Simulation summary

r2SCAN+rVV10 predicts that InSe3 in P1 has an entropy of lattice vibrations at 50 K of 30.8 J/(mol K), an entropy of lattice vibrations at 100 K of 71.2 J/(mol K), an entropy of lattice vibrations at 200 K of 128.8 J/(mol K), an entropy of lattice vibrations at 298 K of 166.4 J/(mol K), an entropy of lattice vibrations at 600 K of 234.4 J/(mol K) and an entropy of lattice vibrations at 1000 K of 285.2 J/(mol K).
DFT-r2SCAN gives Sc11Pt4Au9 in Cmmm a convex hull distance ΔE_hull of 33 meV/atom, an energy of cohesion of 5.06 eV/atom, a DOS at the Fermi level of 0.62 per eV per atom, a bare Sommerfeld coefficient of 35.3 mJ/(mol K²), a ρ_calc of 11.18 g/cm^3 and a heat of formation with spin-orbit effects included of -0.998 eV/atom.
DFT-r2SCAN gives CsRbPaO4 in I4mm a convex hull distance ΔE_hull of 68 meV/atom, an energy of cohesion of 5.39 eV/atom, a DOS at the Fermi level of 0.23 per eV per atom, a bare Sommerfeld coefficient of 3.85 mJ/(mol K²), a ρ_calc of 5.91 g/cm^3 and a heat of formation with spin-orbit effects included of -2.700 eV/atom.
DFT-r2SCAN predicts that Sr2Ag6Zn in P-3m1 has a convex hull distance ΔE_hull of 58 meV/atom, an energy of cohesion of 2.65 eV/atom, a DOS at the Fermi level of 0.32 per eV per atom, a bare Sommerfeld coefficient of 6.84 mJ/(mol K²) and a ρ_calc of 7.42 g/cm^3.
DFT-r2SCAN gives YO2 in P-1 a constant-volume heat capacity at 50 K of 9.0 J/(mol K), a constant-volume heat capacity at 100 K of 26.1 J/(mol K), a constant-volume heat capacity at 200 K of 49.5 J/(mol K), a constant-volume heat capacity at 298 K of 60.0 J/(mol K), a constant-volume heat capacity at 600 K of 69.9 J/(mol K) and a constant-volume heat capacity at 1000 K of 72.9 J/(mol K).
DFT-r2SCAN predicts that Zr3RuN in Cmcm has a convex hull distance ΔE_hull of 57 meV/atom, an energy of cohesion of 6.69 eV/atom, a DOS at the Fermi level of 0.82 per eV per atom, a bare Sommerfeld coefficient of 9.65 mJ/(mol K²) and a ρ_calc of 7.69 g/cm^3.
harmonic phonons (r2SCAN, with PBEsol+U's Born charges) gives LiCuSnO4 in C2/m an upper-to-lower edge frequency ratio of the lowest phonon band gap (r2SCAN, 1 if no gap) of 1.03, a ZPVE (r²SCAN) of 69.6 meV/atom, a DFT (r2SCAN) vibrational entropy at T = 298 K of 120.4 J/(mol K) and a C_v (r2SCAN, harmonic, T = 298 K) of 130.9 J/(mol K).
PBEsol+DMFT gives Ru3RhPt2 in P3m1 an electronic specific-heat coefficient γ of 17.034 mJ/(mol K²).
DFT-r2SCAN predicts that ordered Mn2Ga0.5Al0.5 in P-1 has a constant-volume heat capacity at 50 K of 15.9 J/(mol K), a constant-volume heat capacity at 100 K of 43.5 J/(mol K), a constant-volume heat capacity at 200 K of 63.9 J/(mol K), a constant-volume heat capacity at 298 K of 69.6 J/(mol K), a constant-volume heat capacity at 600 K of 73.5 J/(mol K) and a constant-volume heat capacity at 1000 K of 74.4 J/(mol K).
DFT-r2SCAN predicts that SrRh2B2 in Fddd has a constant-volume heat capacity at 50 K of 21.0 J/(mol K), a constant-volume heat capacity at 100 K of 52.5 J/(mol K), a constant-volume heat capacity at 200 K of 86.0 J/(mol K), a constant-volume heat capacity at 298 K of 102.5 J/(mol K), a constant-volume heat capacity at 600 K of 118.0 J/(mol K) and a constant-volume heat capacity at 1000 K of 122.0 J/(mol K).
PBEsol+DMFT gives ZrTiCo6Al4 in I4/mmm an electronic specific-heat coefficient γ of 46.64 mJ/(mol K²).
DFT-r2SCAN gives YbIrIn5 in P4/mmm a convex hull distance ΔE_hull of 0.0 meV/atom, an energy of cohesion of 3.48 eV/atom, a DOS at the Fermi level of 0.37 per eV per atom, a bare Sommerfeld coefficient of 6.16 mJ/(mol K²), a ρ_calc of 9.75 g/cm^3 and a heat of formation with spin-orbit effects included of -0.460 eV/atom.